Crystal & Functional & Remark & Computed band gap of the dielectric [eV] \\
\hline
amorphous Zr0.6Mg0.4O1.6 on Si & dielectric-dependent PBE0 & a learned potential made the glass; this method failed its lab check & 6.003 \\
amorphous Nd0.6Ca0.4O1.3 on monolayer MoS2 & dielectric-dependent PBE0 & a learned potential made the glass; this method failed its lab check; 4f levels left out & 4.895 \\
4H-SiC/SiZrO$_{4}$ interface & dielectric-dependent PBE0 & a learned potential made the glass & 7.31 \\
amorphous Hf0.7Sm0.3O1.85 on 4H-SiC & dielectric-dependent PBE0 & a learned potential made the glass; 4f levels left out & 6.035 \\
4H-SiC/LaO$_{1.29}$N$_{0.14}$ interface & dielectric-dependent PBE0 & a learned potential made the glass & 3.917 \\
4H-SiC/Ta$_{0.9}$Sr$_{0.1}$O$_{2.35}$ interface & dielectric-dependent PBE0 & a learned potential made the glass & 5.734 \\
GaN/Al$_{0.9}$Be$_{0.1}$O$_{0.88}$N$_{0.38}$ interface & dielectric-dependent PBE0 & a learned potential made the glass & 5.684 \\
4H-SiC/Zr$_{0.6}$Sc$_{0.4}$O$_{1.8}$ interface & dielectric-dependent PBE0 & a learned potential made the glass & 5.69 \\
amorphous La0.6Si0.4O1.7 on 4H-SiC & dielectric-dependent PBE0 & a learned potential made the glass & 6.51 \\
amorphous Ga0.7Zr0.3O1.41N0.16 on GaN & dielectric-dependent PBE0 & a learned potential made the glass & 4.690 \\
amorphous Ti0.7Ga0.3O1.85 on 4H-SiC & dielectric-dependent PBE0 & a learned potential made the glass & 5.020 \\
4H-SiC/Zr$_{0.6}$Ca$_{0.4}$O$_{0.97}$N$_{0.42}$ interface & dielectric-dependent PBE0 & a learned potential made the glass & 4.14 \\